Simulation summary

Mn6O5F7 [P1, no. 1]
functional: r²SCAN+U
energy above hull: 53 meV/atom
density: 4.38 g/cm³

HgCd2MgS4 [I-42m, no. 121]
functional: PET-OMat-S (machine-learned potential)
elastic constant C44: 25.77 GPa
Poisson's ratio (Hill average): 0.349
longitudinal speed of sound in a polycrystal: 4.032 km/s
transverse speed of sound in a polycrystal: 1.944 km/s
elastic Debye temperature: 220.9 K

Ga2Se3 [I41md, no. 109], hole-type charge carriers
functional: HSE06+SOC
Seebeck coefficient at 900 K (doping 1e+18 per cm³): 668 μV/K
Seebeck coefficient at 900 K (doping 1e+19 per cm³): 471 μV/K
Seebeck coefficient at 900 K (doping 1e+20 per cm³): 283 μV/K
Seebeck coefficient at 900 K (doping 1e+21 per cm³): 126 μV/K

Pd12SiBi3 [P4/mmm, no. 123]
functional: DFT (r2SCAN)
mean Bader charge (Pd): -0.21 e
mean Bader charge (Si): 0.62 e
mean Bader charge (Bi): 0.64 e